Calculated properties

When BiMgAtO6 (P312) is calculated with r²SCAN, the average volume of bismuth atoms by Bader partitioning is 17.8 Å^3, the average volume of magnesium atoms by Bader partitioning is 4.6 Å^3, the average volume of astatine atoms by Bader partitioning is 11.4 Å^3 and the average volume of oxygen atoms by Bader partitioning is 14.8 Å^3. We ran r2SCAN+U on Al19CrO30 (P1) and found that its average volume of aluminum atoms by Bader partitioning is 3.2 Å^3, its average volume of chromium atoms by Bader partitioning is 7.4 Å^3 and its average volume of oxygen atoms by Bader partitioning is 12.0 Å^3. We ran r²SCAN on orthorhombic RbPdRhF6 (Imma) and found that its average volume of rubidium atoms by Bader partitioning is 30.4 Å^3, its average volume of palladium atoms by Bader partitioning is 15.0 Å^3, its average volume of rhodium atoms by Bader partitioning is 12.2 Å^3 and its average volume of fluorine atoms by Bader partitioning is 14.7 Å^3. When Pd6PtCu2 (P42/mnm) is calculated with r²SCAN, the average volume of palladium atoms by Bader partitioning is 15.0 Å^3, the average volume of platinum atoms by Bader partitioning is 17.0 Å^3 and the average volume of copper atoms by Bader partitioning is 11.0 Å^3. When monoclinic TlCeAlSe4 (P21/m) is calculated with r2SCAN+rVV10, the average volume of thallium atoms by Bader partitioning is 30.7 Å^3, the average volume of cerium atoms by Bader partitioning is 19.9 Å^3, the average volume of aluminum atoms by Bader partitioning is 5.7 Å^3 and the average volume of selenium atoms by Bader partitioning is 33.9 Å^3. When perovskite LuCrO3 is calculated with r2SCAN+U, the average volume of lutetium atoms by Bader partitioning is 11.4 Å^3, the average volume of chromium atoms by Bader partitioning is 7.4 Å^3 and the average volume of oxygen atoms by Bader partitioning is 11.5 Å^3. When orthorhombic SiSF2 (Pnna) is calculated with r2SCAN+rVV10, the average volume of silicon atoms by Bader partitioning is 3.9 Å^3, the average volume of sulfur atoms by Bader partitioning is 33.1 Å^3 and the average volume of fluorine atoms by Bader partitioning is 17.3 Å^3. We ran r2SCAN+rVV10 on hexagonal Cs3Te2S (P-62m) and found that its average volume of cesium atoms by Bader partitioning is 41.6 Å^3, its average volume of tellurium atoms by Bader partitioning is 53.7 Å^3 and its average volume of sulfur atoms by Bader partitioning is 36.1 Å^3. We ran r²SCAN on Y2RuGa (P4/mmm) and found that its average volume of yttrium atoms by Bader partitioning is 15.6 Å^3, its average volume of ruthenium atoms by Bader partitioning is 27.1 Å^3 and its average volume of gallium atoms by Bader partitioning is 26.9 Å^3. We ran r²SCAN on tetragonal BaPdIn3 (I4mm) and found that its average volume of barium atoms by Bader partitioning is 28.1 Å^3, its average volume of palladium atoms by Bader partitioning is 26.1 Å^3 and its average volume of indium atoms by Bader partitioning is 27.2 Å^3. When trigonal BaSrPd2In2 (P-3m1) is calculated with r²SCAN, the average volume of barium atoms by Bader partitioning is 29.6 Å^3, the average volume of strontium atoms by Bader partitioning is 19.8 Å^3, the average volume of palladium atoms by Bader partitioning is 31.6 Å^3 and the average volume of indium atoms by Bader partitioning is 29.4 Å^3. We ran r2SCAN+rVV10 on monoclinic Ba2SiSe2S2 (P21/m) and found that its average volume of barium atoms by Bader partitioning is 27.3 Å^3, its average volume of silicon atoms by Bader partitioning is 6.5 Å^3, its average volume of selenium atoms by Bader partitioning is 34.1 Å^3 and its average volume of sulfur atoms by Bader partitioning is 33.5 Å^3. We ran r²SCAN on tetragonal LaRh2Sn2 (P4/nmm) and found that its average volume of lanthanum atoms by Bader partitioning is 22.6 Å^3, its average volume of rhodium atoms by Bader partitioning is 22.4 Å^3 and its average volume of tin atoms by Bader partitioning is 20.9 Å^3. We ran r²SCAN on Y2MnRu3 (R-3m) and found that its average volume of yttrium atoms by Bader partitioning is 14.8 Å^3, its average volume of manganese atoms by Bader partitioning is 14.4 Å^3 and its average volume of ruthenium atoms by Bader partitioning is 21.0 Å^3. We ran r²SCAN on NdAsO4 (P21/c) and found that its average volume of neodymium atoms by Bader partitioning is 16.1 Å^3, its average volume of arsenic atoms by Bader partitioning is 7.5 Å^3 and its average volume of oxygen atoms by Bader partitioning is 14.1 Å^3. We ran r2SCAN+rVV10 on triclinic C10H14O3Se (P-1) and found that its average volume of carbon atoms by Bader partitioning is 7.8 Å^3, its average volume of hydrogen atoms by Bader partitioning is 6.4 Å^3, its average volume of oxygen atoms by Bader partitioning is 14.9 Å^3 and its average volume of selenium atoms by Bader partitioning is 29.2 Å^3. We ran r²SCAN on HfZrNiP (P21/m) and found that its average volume of hafnium atoms by Bader partitioning is 14.2 Å^3, its average volume of zirconium atoms by Bader partitioning is 14.6 Å^3, its average volume of nickel atoms by Bader partitioning is 17.1 Å^3 and its average volume of phosphorus atoms by Bader partitioning is 19.7 Å^3. We ran r2SCAN+rVV10 on monoclinic K3AlS3 (C2/m) and found that its average volume of potassium atoms by Bader partitioning is 22.3 Å^3, its average volume of aluminum atoms by Bader partitioning is 5.2 Å^3 and its average volume of sulfur atoms by Bader partitioning is 40.2 Å^3. We ran r²SCAN on tetragonal Sc2GaSi2 (P4/mbm) and found that its average volume of scandium atoms by Bader partitioning is 11.5 Å^3, its average volume of gallium atoms by Bader partitioning is 20.1 Å^3 and its average volume of silicon atoms by Bader partitioning is 21.8 Å^3. When La2Mn2Co15 (R-3m) is calculated with r²SCAN, the average volume of lanthanum atoms by Bader partitioning is 19.3 Å^3, the average volume of manganese atoms by Bader partitioning is 11.2 Å^3 and the average volume of cobalt atoms by Bader partitioning is 12.9 Å^3. We ran r²SCAN on trigonal Ti4CSb2N (P-3m1) and found that its average volume of titanium atoms by Bader partitioning is 9.7 Å^3, its average volume of carbon atoms by Bader partitioning is 14.3 Å^3, its average volume of antimony atoms by Bader partitioning is 26.0 Å^3 and its average volume of nitrogen atoms by Bader partitioning is 12.4 Å^3. When orthorhombic Ru6Ga5Al (Cmmm) is calculated with r²SCAN, the average volume of ruthenium atoms by Bader partitioning is 17.0 Å^3, the average volume of gallium atoms by Bader partitioning is 10.8 Å^3 and the average volume of aluminum atoms by Bader partitioning is 5.0 Å^3. We ran r2SCAN+rVV10 on NbS3-HP (P21/m) and found that its average volume of niobium atoms by Bader partitioning is 11.6 Å^3 and its average volume of sulfur atoms by Bader partitioning is 21.3 Å^3. We ran r²SCAN on YMg2Zn9 (R-3m) and found that its average volume of yttrium atoms by Bader partitioning is 16.4 Å^3, its average volume of magnesium atoms by Bader partitioning is 6.7 Å^3 and its average volume of zinc atoms by Bader partitioning is 18.4 Å^3. We ran r²SCAN on orthorhombic ScWB3 (Cmcm) and found that its average volume of scandium atoms by Bader partitioning is 8.7 Å^3, its average volume of tungsten atoms by Bader partitioning is 13.7 Å^3 and its average volume of boron atoms by Bader partitioning is 9.1 Å^3. We ran r²SCAN on monoclinic Ac2MgHfO6 (P21/c) and found that its average volume of magnesium atoms by Bader partitioning is 4.6 Å^3, its average volume of actinium atoms by Bader partitioning is 20.7 Å^3, its average volume of hafnium atoms by Bader partitioning is 9.6 Å^3 and its average volume of oxygen atoms by Bader partitioning is 13.6 Å^3. We ran r2SCAN+U+rVV10 on Cs2CdMnCl6 (Fm-3m) and found that its average volume of cesium atoms by Bader partitioning is 35.4 Å^3, its average volume of cadmium atoms by Bader partitioning is 15.5 Å^3, its average volume of manganese atoms by Bader partitioning is 11.2 Å^3 and its average volume of chlorine atoms by Bader partitioning is 29.3 Å^3. When tetragonal RaZn2P2 (I4/mmm) is calculated with r²SCAN, the average volume of radium atoms by Bader partitioning is 29.7 Å^3, the average volume of zinc atoms by Bader partitioning is 13.5 Å^3 and the average volume of phosphorus atoms by Bader partitioning is 27.0 Å^3. When tetragonal MgRh2Al2 (P4/mbm) is calculated with r²SCAN, the average volume of magnesium atoms by Bader partitioning is 6.0 Å^3, the average volume of rhodium atoms by Bader partitioning is 27.0 Å^3 and the average volume of aluminum atoms by Bader partitioning is 6.8 Å^3. We ran r²SCAN on orthorhombic BaNiN (Pnma) and found that its average volume of barium atoms by Bader partitioning is 26.1 Å^3, its average volume of nickel atoms by Bader partitioning is 18.9 Å^3 and its average volume of nitrogen atoms by Bader partitioning is 14.5 Å^3. We ran r²SCAN on NASICON-type KZr2(PO4)3 and found that its average volume of potassium atoms by Bader partitioning is 21.3 Å^3, its average volume of zirconium atoms by Bader partitioning is 10.0 Å^3, its average volume of phosphorus atoms by Bader partitioning is 2.8 Å^3 and its average volume of oxygen atoms by Bader partitioning is 17.3 Å^3. When orthorhombic Sr2AuO3 (Immm) is calculated with r²SCAN, the average volume of strontium atoms by Bader partitioning is 16.8 Å^3, the average volume of gold atoms by Bader partitioning is 19.1 Å^3 and the average volume of oxygen atoms by Bader partitioning is 14.5 Å^3.